crystal  space group  method  result
RuCs₂Br₂Cl₄  I4/mmm  r2SCAN+rVV10  hole mass (in the ab plane) 6.4 m_e; hole mass (along c) 4.8 m_e
WLi₂SiN₄  I4̄  r²SCAN  hole mass (in the ab plane) 2.9 m_e; hole mass (along c) 1.3 m_e
PdNaIO₆  P312  r²SCAN  hole mass (in the ab plane) 8.1 m_e; hole mass (along c) 5.8 m_e
VLi₅O₄  P1̄  r2SCAN+U  hole mass (at 5° from c) 25 m_e